DFT results

When CdAl2GeSbAs3 (Cm, monoclinic) is calculated with DFT-PBEsol (remark: doubtful), the electron band mass is 0.06 mₑ.
We ran r2SCAN+rVV10 on Li2GeBr4 (Fdd2) and found that its electron band mass is 0.63 mₑ.
We ran DFT (r2SCAN) on Cu2C2N2SeS (Pm, monoclinic) (superlattice with a 3 + 3 repeat) (remark: doubtful) and found that its electron band mass is 2.53 mₑ.
We ran r2SCAN+rVV10 on SrAgTaS4 (P21/m) and found that its electron band mass is 1.60 mₑ.
We ran r2SCAN+rVV10 on C2H12Ga2N2 (P21/c, monoclinic) (under an applied pressure of 4 GPa) and found that its electron band mass is 1.28 mₑ.
When K4Br3Cl (Cmmm, orthorhombic) is calculated with r2SCAN+rVV10, the electron band mass is 0.40 mₑ.
When CN (Pnnm, orthorhombic) (under an applied pressure of 8 GPa) is calculated with rSCAN (remark: doubtful: the k-points may have missed a band edge, or a crossing of bands), the electron band mass is 0.95 mₑ.
When Bi6MnTe10 (R-3m, rhombohedral) is calculated with r2SCAN+rVV10, the electron band mass is 0.26 mₑ.
We ran r2SCAN+rVV10 on NaRb2TlI6 (R-3, rhombohedral) and found that its electron band mass is 0.55 mₑ.
When Sr3ScAl2O8 (C2/c, monoclinic) is calculated with DFT (r2SCAN), the electron band mass is 3.90 mₑ.
We ran r2SCAN+rVV10 on SnS (Cmcm, orthorhombic) and found that its electron band mass is 0.44 mₑ. As measured, SnS (orthorhombic, Pnma) has an electron mass of 0.45 m_e (density-of-states).
We ran DFT (r2SCAN) on Rb2CuAsO4 (P21/m, monoclinic) and found that its electron band mass is 0.65 mₑ.